Computed values

| compound | space group | case | functional | remark | result |
|---|---|---|---|---|---|
| Sc4NiPt2 | R-3m | - | DFT-r2SCAN | - | Bader volume averaged over Sc sites 11.4 Å³; Bader volume averaged over Ni sites 18.7 Å³; Bader volume averaged over Pt sites 34.2 Å³ |
| hexagonal PtRuRe6 | P-6m2 | - | DFT-r2SCAN | - | calculated density 20.19 g/cm³; energy relative to the most stable decomposition products 17 meV per atom; cohesive energy of the solid 7.30 eV per atom; DOS at the Fermi level 0.78 per eV per atom |
| monoclinic USbS4 | C2/m | - | r²SCAN+rVV10 | - | per-atom electron population of the occupied U(6d) states 2.6; per-atom electron population of the occupied U(5f) states 2.8; uranium 5f band centre (filled states only, valence band top at zero) -1.02 eV; per-atom electron population of the occupied Sb(5s) states 1.9; antimony 5s band centre (filled states only, valence band top at zero) -7.65 eV; per-atom electron population of the occupied Sb(5p) states 2.2 |
| cubic InRhNbLi | F-43m | - | DFT-HSE06 | - | Poisson's ratio ν_H in the Hill approximation 0.294; v_L (polycrystal) 5.468 km/s; transverse wave speed c_T in a polycrystalline solid 2.954 km/s; Debye temperature Θ_D from the average sound velocity 393.6 K |
| GaGeTe(0001) covered by BaPdS2(010) | - | - | r²SCAN+rVV10 with HSE06 band edges | - | band offset VBM(BaPdS2) − VBM(GaGeTe) -0.278 eV; band offset CBM(BaPdS2) − CBM(GaGeTe) 0.120 eV |
| BaZr(BO3)2 | R-3 | B vacancy | r²SCAN with HSE06 band edges | - | (2+/+) level relative to the valence band maximum 1.03 eV; (2+/+) level's depth below the conduction band minimum 5.02 eV; (+/0) level relative to the valence band maximum 2.06 eV; (+/0) level's depth below the conduction band minimum 4.00 eV; (0/-) level relative to the valence band maximum 2.13 eV; (0/-) level's depth below the conduction band minimum 3.92 eV |
| an amorphous solid of 57.7% PbO, 19.4% Bi2O3, 22.9% SiO2 by moles | - | - | r²SCAN+rVV10 | a learned potential made the glass; the cells have voids | Born effective charge averaged over Bi atoms 3.58 e; Born effective charge averaged over O atoms -2.32 e; Born effective charge averaged over Pb atoms 2.76 e; Born effective charge averaged over Si atoms 3.38 e |
| orthorhombic Cs2O2 | Immm | point defect Cl(O) | r²SCAN+rVV10 with HSE06 band edges | - | free-to-bound emission linewidth at 300 K (electron capture in charge state 0) 0.54 eV |
| YNi4Ag | F-43m | - | DFT-r2SCAN | - | average Y Bader charge 1.66 e; average Ni Bader charge -0.34 e; average Ag Bader charge -0.28 e |
| monoclinic Ga3InPt | P21/m | - | DFT-r2SCAN | - | indium electric field gradient (V_zz) 12.4 ×10²¹ V/m²; EFG asymmetry parameter η at the In site 0.74; magnitude of C_Q(In) 231 MHz; maximum indium nuclear quadrupole resonance (NQR) frequency 36.7 MHz |
| trigonal MnHgPoO6 | P312 | - | DFT-r2SCAN | - | magnetization M 0.00 μB per atom |
| trigonal ordered Ta1.5Nb0.5HfC3 | P3m1 | - | HISS | - | cell volume per atom 11.4 Å3/atom |
| Hf0.743Zr0.257S2 | P-3m1 | randomly mixed alloy | DFT-HSE06 | - | calculated band gap 1.78 eV |
| beta-NiC2O4 | - | - | r²SCAN+U | - | modulus of rigidity 47.5 GPa; Young's modulus 116 GPa; Poisson's ratio ν 0.22; calculated density 3.54 g/cm³; inverse volume compressibility 56.4 GPa; universal anisotropic index 2.5 |
| Cs2NaInI4 | P2/m | - | r²SCAN + spin-orbit coupling | - | VB spin splitting 0.00 meV; coefficient α of the SOC-induced valence-band spin splitting 0.00 eV Å; conduction band spin-splitting energy 0.00 meV; conduction band spin splitting parameter α_c 0.00 eV Å |
| trigonal InNiRbCl6 | P312 | - | DFT-HSE06 | - | calculated band gap 4.65 eV |
| AgIn3P2Se2 | P-4m2 | - | DFT-r2SCAN | - | temperature derivative of the conduction band minimum energy at 300 K without thermal expansion -0.01 meV/K; zero-point shift ΔE_CBM excluding lattice expansion -14 meV; conduction band edge shift at 300 K (fixed lattice) -11 meV |
| CuAu-ordered AlCuSe2 | P-4m2 | uniaxial [110] strain of +1.6%, laterally clamped | vdW-DF-cx | doubtful: differences from other cells or methods may come from unequal k-meshes, smearings or other settings | frequency of the lowest Γ-point optical mode (negative values denote imaginary frequencies) 54.75 1/cm |
| tetragonal Au4Ag4Te | I4/mmm | - | DFT-r2SCAN | - | shortest Ag–Ag distance 2.85 Å; shortest Au–Au distance 2.90 Å; d_NN(Au–Te) 3.01 Å |
| orthorhombic Pt7La4 | C222 | - | DFT-r2SCAN | - | real dielectric function ε_1(633 nm) 6.3; absorptive part ε_2 of the complex permittivity for 633 nm light 13 |
| rhombohedral Al3O7P | R3m | evaluated at temperature T = 600 K | DFT-r2SCAN | - | cutoff frequency for 50% of the phonon heat transport 105 1/cm; cutoff frequency for 90% of the phonon heat transport 379 1/cm |
| orthorhombic HfAg2Cs2S4 | C222 | - | r²SCAN+rVV10 | - | root-mean-square displacement of Cs along one axis at 0 K 0.051 Å; root-mean-square displacement of Ag along one axis at 0 K 0.052 Å; root-mean-square displacement of Hf along one axis at 0 K 0.034 Å; root-mean-square displacement of S along one axis at 0 K 0.056 Å |
| tetragonal AcAgPH | P4/nmm | - | DFT-HSE06 | - | cell volume per atom 18.9 Å3/atom |
| tetragonal ordered ZnSe0.5S0.5 | P-4m2 | - | r²SCAN+rVV10 | - | calculated density 4.82 g/cm³; energy relative to the most stable decomposition products 10 meV per atom; cohesive energy of the solid 3.18 eV per atom |